DFT results

r2SCAN gives CoAuIn4 (P4/mmm) a unit cell volume (Z = 1) of 128.4 Å³.

PBE predicts that Hf$_{2}$ZrGeO$_{8}$ (Cm) has a unit cell volume (Z = 2) of 270.9 Å³ and a volume per atom of 11.29 Å³.

r2SCAN+rVV10 gives Cu4AuPO4 (P4/nmm) a volume of the unit cell (Z = 2) of 275.0 Å³.

r2SCAN predicts that Li$_{4}$Sr$_{3}$CaGa$_{2}$Al$_{2}$N$_{8}$ (P-1) has a unit cell volume of 251.0 Å³ and a number of atoms in the cell of 20.